First-principles data

Calculations on cubic perovskite KNbO₃ with r2SCAN meta-GGA yield a ν (polycrystalline) of 0.235, an elastic tensor component C11 of 424 GPa, an elastic tensor component C12 of 80.3 GPa, an elastic tensor component C13 of 80.3 GPa and an elastic tensor component C33 of 424 GPa. Measurements on KNbO3 (Pm-3m) find a C11 of 255 GPa (cubic perovskite) and a C12 of 80 GPa (cubic perovskite).